Computed values

- YCl3 (space group C2/m): r2SCAN+rVV10 unit cell volume 479.4 Å³, number of formula units Z 4
- As4GeHgIn2 (space group I-42m): r2SCAN+rVV10 cell volume (Z = 2) 425.1 Å³, volume per atom 26.57 Å³
- AgNiZr4 (space group I422): DFT-r2SCAN cell volume V (Z = 2) 237.2 Å³
- AlIn3N4 (space group R3m): RPBE volume of the conventional unit cell (hexagonal axes) 364.8 Å³, number of formula units Z 3
- Co2Ni3Pt2 (space group C2/m): DFT-r2SCAN unit cell volume 170.1 Å³, number of formula units Z 2
- Mg2Ga2O5 (space group R3m): r2SCAN+D3(BJ) unit cell volume (hexagonal axes) 290.8 Å³, number of atoms in the cell 27
- Sb2TeY3 (space group I4/mmm): DFT-r2SCAN unit cell volume 356.5 Å³, number of formula units Z 2, volume per atom 29.71 Å³
- Au2HfZr (space group P4mm): PET-OMat-S (machine-learned potential) cell volume (4 atoms) 79.32 Å³
- beta-lithium phosphate: r2SCAN+rVV10 cell volume 151.5 Å³, number of formula units Z 2, volume per atom 9.470 Å³
- Sr2FeSb4 (space group C2): DFT-r2SCAN unit-cell volume (14 atoms) 427.1 Å³
- Si6Ge5C (space group P31m): GFN1-xTB (tight binding) unit cell volume (Z = 1) 246.3 Å³
- Au2BGaSi2 (space group P-6m2): DFT-PBEsol unit cell volume (6 atoms) 94.72 Å³
- BNdPt4 (space group P6/mmm): r2SCAN+rVV10 volume of the conventional unit cell 195.6 Å³, number of formula units Z 2
- Mo5N6W (space group C2/m): DFT-PBE cell volume 242.6 Å³, number of atoms in the cell 24
- AlAs2LiO7 (space group C2): r2SCAN+rVV10 cell volume V 235.2 Å³, number of formula units Z 2
- AsCd2F2SbSr2 (space group Pmma): r2SCAN+rVV10 volume of the conventional unit cell 353.3 Å³, number of formula units Z 2, volume per atom 22.08 Å³